r2SCAN with HSE06 band edges predicts that antisite Sr on the Mg sublattice in SrMg2S3 (P-3m1, trigonal) has a no. of unpaired electrons for defect charge +1 of 1 and a no. of unpaired electrons for defect charge 0 of 0.00.
r2SCAN with HSE06 band edges predicts that S on Se's site in GaPSeS3 (P1) has a no. of unpaired electrons for defect charge +1 of 1 and a no. of unpaired electrons for defect charge 0 of 0.00.
r2SCAN with HSE06 band edges gives antisite Ge on the Cu sublattice in BaCu6Ge2S8 (Pbcm, orthorhombic) (8e (0.44, 0.59, 0.55)) a no. of unpaired electrons for defect charge +1 of 0.00, a no. of unpaired electrons for defect charge 0 of 1 and a no. of unpaired electrons for defect charge -1 of 0.00.
r2SCAN with HSE06 band edges gives Al on the Ti site in SrMg3TiN4 (I41/a, tetragonal) (remark: further charges may be stable) a no. of unpaired electrons for defect charge 0 of 1 and a no. of unpaired electrons for defect charge -1 of 0.00.
r2SCAN+rVV10 with HSE06 band edges gives interstitial Ni in zinc-blende InAs (F-43m) (remark: further charges may be stable) a no. of unpaired electrons for defect charge +1 of 1.
r2SCAN+rVV10 with HSE06 band edges gives F on the S site in WSeS (P-6m2, hexagonal) a no. of unpaired electrons for defect charge +1 of 0.00 and a no. of unpaired electrons for defect charge 0 of 1.
r2SCAN+rVV10 with HSE06 band edges gives Ga vacancy in CdGaSbSe (R3m) (remark: further charges may be stable) a no. of unpaired electrons for defect charge +1 of 0.00, a no. of unpaired electrons for defect charge -1 of 0.00 and a no. of unpaired electrons for defect charge -2 of 1.
r2SCAN with HSE06 band edges predicts that La on the Ba site in β-Ba2TiO4 (4e (0.03, -0.0, 0.3)) has a no. of unpaired electrons for defect charge +1 of 0.00, a no. of unpaired electrons for defect charge 0 of 1 and a no. of unpaired electrons for defect charge -1 of 0.00.
r2SCAN with HSE06 band edges gives Nb on the Zr site in ordered Hf0.875Zr0.125O2 (P1, triclinic) a no. of unpaired electrons for defect charge +1 of 0.00, a no. of unpaired electrons for defect charge 0 of 1 and a no. of unpaired electrons for defect charge -1 of 2.
r2SCAN with HSE06 band edges gives Cr on the Cu site in CuAlGeS4 (I-4, tetragonal) (remark: further charges may be stable) a no. of unpaired electrons for defect charge +1 of 4, a no. of unpaired electrons for defect charge 0 of 5 and a no. of unpaired electrons for defect charge -1 of 4.
r2SCAN+rVV10 with HSE06 band edges gives I on Se's site in Ba2TeSe2 (I4/mmm) a no. of unpaired electrons for defect charge +1 of 0.00, a no. of unpaired electrons for defect charge 0 of 1 and a no. of unpaired electrons for defect charge -1 of 0.00.
r2SCAN with HSE06 band edges predicts that Fe on the Mg site in MgZn2N2 (P-3m1, trigonal) (remark: further charges may be stable) has a no. of unpaired electrons for defect charge +1 of 5 and a no. of unpaired electrons for defect charge 0 of 4.